At the DFT (PBE) level, Ag2Te (space group P21/m) shows a unit cell volume of 1104 Å³ and a number of atoms in the cell of 18.

According to SOGGA, Y2FeC (space group Immm) has a volume of the unit cell of 159.6 Å³ and a number of formula units Z of 2.

At the DFT (PBEsol) level, Zn2HfSnO6 (space group No. 14) shows a cell volume V of 222.2 Å³ and a number of formula units Z of 2.

At the HSEsol+SOC level, ScHfAl (space group P4/nmm) shows a volume of the conventional unit cell of 129.8 Å³, a number of formula units Z of 2 and a volume per atom of 21.64 Å³.

According to r2SCAN meta-GGA, Fe3PbSn2 (space group No. 191) (remark: not the ground state; doubtful) has a volume of the conventional unit cell (Z = 1) of 113.7 Å³ and a volume per atom of 18.94 Å³.

According to r2SCAN+rVV10, La4C2I5 (space group No. 71) has a unit cell volume of 712.4 Å³, a number of atoms in the cell of 22 and a volume per atom of 32.38 Å³.

According to HISS, CdCuAg4 (space group No. 12) has a volume of the conventional unit cell of 207.0 Å³, a number of atoms in the cell of 12 and a volume per atom of 17.25 Å³.

According to r2SCAN meta-GGA, ZrMnGe (space group No. 129) has a cell volume V (6 atoms) of 104.7 Å³ and a volume per atom of 17.45 Å³.

According to r2SCAN+U, WMoO6 (space group P21/c) has a cell volume V of 425.3 Å³, a number of atoms in the cell of 32 and a volume per atom of 13.29 Å³.

According to DFT (PBE), Y4Te2Se (space group No. 166) has a volume of the conventional unit cell (hexagonal axes) of 611.2 Å³, a number of formula units Z of 3 and a volume per atom of 29.11 Å³.

According to PET-OMat-S (machine-learned potential), ordered BaPdSi0.5Ge2.5 (space group No. 38) has a unit cell volume of 439.9 Å³, a number of atoms in the cell of 20 and a volume per atom of 22.00 Å³.

At the r2SCAN+SOC level, Ti2PtAl3 (space group No. 65) shows a conventional cell volume of 183.9 Å³ and a number of atoms in the cell of 12.

According to r2SCAN meta-GGA, VMoNi (space group No. 129) has a conventional cell volume (6 atoms) of 78.66 Å³.

According to DFT (PBEsol), akimotoite (MgSiO3) has a conventional cell volume (hexagonal axes) of 265.1 Å³ and a number of atoms in the cell of 30.

According to r2SCAN+D3(BJ), Cs2NaScH6 (space group No. 225) has a conventional cell volume (40 atoms) of 710.6 Å³ and a volume per atom of 17.77 Å³.

According to DFT-LDA, RbYS2 (space group R-3m) has a volume of the unit cell (hexagonal axes) of 305.0 Å³, a number of formula units Z of 3 and a volume per atom of 25.42 Å³.